{"compound": "cubic Na₃Hg", "space_group": "Fm3̄m", "method": "PBE", "cell volume (16 atoms) [Å³]": 465.1}
{"compound": "tetragonal CuIr₂O₆", "space_group": "P4₂/mnm", "method": "r²SCAN+U", "volume of the conventional unit cell (Z = 2) [Å³]": 186.8}
{"compound": "tetragonal LuNi₂B₂C", "space_group": "I4/mmm", "method": "SevenNet-0 (machine-learned potential)", "unit cell volume [Å³]": 126.8, "number of atoms in the cell": 12}
{"compound": "Na4ZnTeO6", "space_group": "C2/m", "method": "HSE06", "volume of the unit cell (Z = 2) [Å³]": 286.1}